[r²SCAN] TiNbAlC (P3̄m1, No. 164): mean density of states in a window of roughly ±0.2 eV centred on EF = 0.288 states/eV per atom
[SOGGA11] Fe₂LaO (Imma, No. 74): mean density of states in a window of roughly ±0.2 eV centred on EF = 0.586 states/eV per atom, spin polarisation of the electronic states near the Fermi level = -32.02 %, highest spin magnetic moment among all atomic sites = 0.764 Bohr magnetons
[WC] ZrCu₂Sn₂ (I4/mmm, No. 139): mean density of states in a window of roughly ±0.2 eV centred on EF = 0.420 states/eV per atom
[revTPSS] rock-salt hafnium monocarbide: mean density of states in a window of roughly ±0.2 eV centred on EF = 0.141 states/eV per atom
[r²SCAN] Pt5Co2Sn (I4/mmm), on the lattice of Ni5Co2Sn: mean density of states in a window of roughly ±0.2 eV centred on EF = 0.443 states/eV per atom, spin polarisation of the electronic states near the Fermi level = -31.56 %, polycrystalline shear modulus in the Voigt-Reuss-Hill approximation = 206.4 GPa, VRH Young's modulus = 561.6 GPa, elastic stiffness coefficient c11 = 887.0 GPa, elastic stiffness coefficient c12 = 657.5 GPa
[TPSS] Ti₃Co₃GeSi₂ (P6̄, No. 174), under uniaxial strain of +3% in the [0001] direction: mean density of states in a window of roughly ±0.2 eV centred on EF = 0.668 states/eV per atom
[r²SCAN+rVV10] CoNiZn2 (P4/mmm): mean density of states in a window of roughly ±0.2 eV centred on EF = 0.316 states/eV per atom, mean magnitude of the group velocity on the Fermi surface = 5.871 10⁵ m/s, spin polarisation of the electronic states near the Fermi level = -9.62 %, highest spin magnetic moment among all atomic sites = 1.636 Bohr magnetons
[EV93] AlTa₂Nb₄ (C2/m, No. 12): mean density of states in a window of roughly ±0.2 eV centred on EF = 0.969 states/eV per atom
[r²SCAN] HfH₂Te₂ (C2/m, No. 12): mean density of states in a window of roughly ±0.2 eV centred on EF = 0.115 states/eV per atom
[r²SCAN] α-titanium sesquioxide, under uniaxial strain of +3% in the [11̄00] direction: mean density of states in a window of roughly ±0.2 eV centred on EF = 0.347 states/eV per atom, E(ε) − E(0) = 6.298 meV/atom, uniaxial stress (tension positive) = 6.979 GPa
[LDA] YRu₂Cd₃ (P6/mmm, No. 191), under 20 GPa: mean density of states in a window of roughly ±0.2 eV centred on EF = 0.851 states/eV per atom
[r²SCAN] MnCu₄ZnAlGa (P4/mmm, No. 123): mean density of states in a window of roughly ±0.2 eV centred on EF = 0.305 states/eV per atom, spin polarisation of the electronic states near the Fermi level = -15.98 %, highest spin magnetic moment among all atomic sites = 3.691 Bohr magnetons